First-principles data

When hexagonal Mn2Ge (P6_3/mmc) is calculated with r2SCAN meta-GGA, the free-carrier plasma frequency is 2.67 eV, the rms Fermi velocity ⟨v_F²⟩^(1/2) is 3.08 ×10⁵ m/s, the ρλ is 22.6 ×10⁻¹⁶ Ω m², the ω_p,min is 2.17 eV, the maximum plasma energy ħω_p is 3.46 eV and the figure of merit ρλ along the optimal transport axis is 13.4 ×10⁻¹⁶ Ω m².
When cubic TiMnRuIr (F-43m) is calculated with r2SCAN meta-GGA, the free-carrier plasma frequency is 3.84 eV, the rms Fermi velocity ⟨v_F²⟩^(1/2) is 2.98 ×10⁵ m/s and the ρλ is 11.6 ×10⁻¹⁶ Ω m².
We ran r2SCAN+rVV10 shifted to the HSE06 gap on hexagonal FrAs4O6Cl (P6/mmm) and found that its real part of the refractive index at 589 nm with the electric field perpendicular to c is 1.97 and its n (E ∥ c, λ = 589 nm) is 1.84.
We ran r2SCAN+rVV10 on CaLa5P6 (C2/m) and found that its La 5d orbital occupancy per atom is 1.9, its La 4f orbital occupancy per atom is 0.2, its occupied La 4f band center relative to the Fermi level is -0.74 eV, its P 3p orbital occupancy per atom is 4.0 and its occupied P 3p band center relative to the Fermi level is -1.08 eV.
We ran r2SCAN meta-GGA on hexagonal Hf6InSb2 (P-62m) and found that its ρ × λ (worst axis) is 86.7 ×10⁻¹⁶ Ω m².
We ran r2SCAN meta-GGA on orthorhombic Zr2Mn3 (Fdd2) and found that its ρ × λ (worst axis) is 30.9 ×10⁻¹⁶ Ω m² and its transport spin polarization is 30 %.
We ran r2SCAN meta-GGA on GdOs2CP (Cmcm) and found that its Gd-projected mean phonon frequency is 118 cm⁻¹, its Os-projected mean phonon frequency is 139 cm⁻¹, its C-projected mean phonon frequency is 609 cm⁻¹ and its P-projected mean phonon frequency is 320 cm⁻¹.
We ran r2SCAN+D4 on trigonal ZnAl2 (P-3m1) and found that its bulk modulus B is 94 GPa.
When trigonal CsKHfF6 (P312) is calculated with HSE06+BSE, the binding energy of the lowest zero-momentum exciton is 3.050 eV, the E_opt (first bright exciton) is 6.186 eV and the index of refraction at 589 nm (excitons included) is 1.465.
When the (101) facet of monoclinic SrCa4O5 (C2/m) (atoms: as cut) is calculated with r2SCAN+rVV10, the semilocal ionisation potential IP = E_vac − E_V is 4.52 eV and the E_vac − E_CBM (semilocal DFT) is 0.48 eV.
When rhombohedral BiAuS2 (R-3m) is calculated with r2SCAN+rVV10 shifted to the HSE06 gap, the real part of the refractive index at 589 nm with the electric field perpendicular to c is 3.25 and the n (E ∥ c, λ = 589 nm) is 3.44.
We ran r2SCAN+rVV10 on tetragonal Fr3Ca2Cl7 (I4/mmm) and found that its mean Fr Bader volume is 43.2 Å3, its mean Ca Bader volume is 12.7 Å3 and its mean Cl Bader volume is 34.4 Å3.
We ran r2SCAN+rVV10 with HSE06 band edges on Fm-3m RbI(100) on R-3c Al2O3(11-23) and found that its VBM of RbI relative to Al2O3 is 0.993 eV and its CBM of RbI relative to Al2O3 is -2.60 eV.
We ran r2SCAN + SOC on C15H13NO4 (P-1) and found that its spin splitting ΔE_VB is 0.00 meV, its spin-splitting coefficient α_VB is 0.00 eV Å, its spin splitting of the conduction band is 0.00 meV and its conduction-band spin-splitting coefficient α is 0.00 eV Å.
When the (132) facet of triclinic Li5Ni2Co3O10 (P-1) (on: cation) is calculated with r2SCAN meta-GGA, the cation-site CO adsorption energy is -1.17 eV, the cation-site H2O adsorption energy is -0.79 eV and the E_ads(CO) − E_ads(H2O) on a metal or metalloid ion is -0.38 eV.
We ran r2SCAN meta-GGA on Y5NiAu4 (P4/mmm) and found that its elastic modulus c11 is 141 GPa, its elastic modulus c12 is 65.4 GPa, its elastic modulus c13 is 72.7 GPa, its elastic modulus c33 is 139 GPa, its elastic modulus c44 is 30.4 GPa and its elastic modulus c66 is 33.5 GPa.